Calculated properties

DFT (r2SCAN) gives YIrSi in P21/c a convex hull distance ΔE_hull of 23 meV atom⁻¹, a cohesive energy of 6.42 eV per atom, a density of states at the Fermi energy of 0.28 per eV per atom, a bare Sommerfeld coefficient of 1.98 mJ/(mol K²), a ρ of 9.18 g/cc and a formation energy with SOC of -1.110 eV per atom.
DFT (r2SCAN) gives La3BeSbS7 in P63 a heat capacity at constant volume (50 K) of 83 J/(mol K), a heat capacity at constant volume (100 K) of 173 J/(mol K), a heat capacity at constant volume (200 K) of 250 J/(mol K), a heat capacity at constant volume (298 K) of 274 J/(mol K), a heat capacity at constant volume (600 K) of 293 J/(mol K) and a heat capacity at constant volume (1000 K) of 296 J/(mol K).
DFT (r2SCAN) predicts that MgCuAu6 in P4/mmm has a convex hull distance ΔE_hull of 19 meV atom⁻¹, a cohesive energy of 3.47 eV per atom, a density of states at the Fermi energy of 0.30 per eV per atom, a bare Sommerfeld coefficient of 5.60 mJ/(mol K²), a ρ of 15.8 g/cc and a formation energy with SOC of -0.216 eV per atom.
r²SCAN+rVV10 gives Li2(N2H4)(BH4)2 in P212121 a heat capacity at constant volume (50 K) of 25 J/(mol K), a heat capacity at constant volume (100 K) of 74 J/(mol K), a heat capacity at constant volume (200 K) of 144 J/(mol K), a heat capacity at constant volume (298 K) of 185 J/(mol K), a heat capacity at constant volume (600 K) of 275 J/(mol K) and a heat capacity at constant volume (1000 K) of 346 J/(mol K).